Simulation summary

D022 NbGa3 by PBEsol => conventional cell volume 124.2 Å³, number of formula units Z 2
TiWO4 in Pnc2 by PBEsol => conventional cell volume (Z = 2) 128.6 Å³
In2GaAlS6 in Cm by PBEsol => conventional cell volume 414.0 Å³, number of formula units Z 2
BaSrSbI in R3m by PET-OMat-S (machine-learned potential) => conventional cell volume (hexagonal axes, 12 atoms) 529.0 Å³
NaEuAu2 in Amm2 by r2SCAN => conventional cell volume 204.5 Å³, number of atoms in the cell 8, volume per atom 25.56 Å³
BiTeF in P63mc by r2SCAN+D3(BJ)-ATM => conventional cell volume 162.6 Å³, number of formula units Z 2
TaNi2Cu in P4/mmm by EAM (force field) => conventional cell volume 51.56 Å³, number of atoms in the cell 4
AgTeSeBr in P21/c by r2SCAN+rVV10 => conventional cell volume 457.4 Å³, number of formula units Z 4
Ga2TeF4 in P21/c by r2SCAN+rVV10 => conventional cell volume (56 atoms) 897.7 Å³
Hf3TiSe8 in R-3m by HSE06+D3 => conventional cell volume (hexagonal axes) 916.4 Å³, number of formula units Z 3, volume per atom 25.46 Å³
RaCd2Sb2 in P-3m1 by HISS+SOC => conventional cell volume 168.1 Å³, number of atoms in the cell 5
InB3N4 in Pmm2 by PBE+D3(BJ) => conventional cell volume (Z = 1) 89.40 Å³
SnSi2Te6 in C2/c by r2SCAN+rVV10 => conventional cell volume 1164 Å³, number of formula units Z 4
PdTe2 in P-3m1 by r2SCAN => conventional cell volume (Z = 1) 75.34 Å³
LaRu3B2 in P6/mmm by r2SCAN => conventional cell volume 81.42 Å³, number of atoms in the cell 6
calcium nitride fluoride (Ca2NF) in R-3m by r2SCAN => conventional cell volume (hexagonal axes, Z = 3) 183.5 Å³
baddeleyite (zirconia) by revPBE => conventional cell volume 146.6 Å³, number of formula units Z 4
Nb4Cu8Al3Ga in I4/mmm by r2SCAN => conventional cell volume 442.5 Å³, number of formula units Z 2, volume per atom 13.83 Å³
bismuth oxide (Bi2O3) in P42/mcm by PBEsol => conventional cell volume (Z = 2) 167.3 Å³
TaNbC2 in P-6m2 by PBEsol => conventional cell volume 51.58 Å³, number of atoms in the cell 4
vacancy-ordered double perovskite Rb2SnBr6 in Fm-3m by LDA => conventional cell volume (Z = 4) 1101 Å³
Sr2CaNbN3 in Cmcm by r2SCAN => conventional cell volume 535.9 Å³, number of atoms in the cell 28
Rb2SBr6 in Fm-3m by r2SCAN+rVV10 => conventional cell volume 1102 Å³, number of formula units Z 4
SrEuSi4 in I-4m2 by PBEsol => conventional cell volume (12 atoms) 250.3 Å³
WRu2Ni in P4/mmm by HSE06 => conventional cell volume 52.46 Å³, number of atoms in the cell 4
lithium gallium selenide (LiGaSe2) in Cm by PBEsol => conventional cell volume (Z = 2) 185.0 Å³
Sn4SeSTe2 in P4/mmm by PET-OMat-S (machine-learned potential) => conventional cell volume 238.8 Å³, number of atoms in the cell 8
perovskite potassium zinc fluoride by r2SCAN => conventional cell volume (5 atoms) 66.25 Å³
Na2CuFeF6 in P21/c by PBE+U => conventional cell volume (20 atoms) 251.4 Å³, volume per atom 12.57 Å³
NbMo2 in I4/mmm by r2SCAN => conventional cell volume (Z = 2) 98.15 Å³
Te2O2I7Br in P1 by sX-LDA => conventional cell volume 422.5 Å³, number of formula units Z 1
M'-type yttrium tantalate by BLYP => conventional cell volume (Z = 2) 159.4 Å³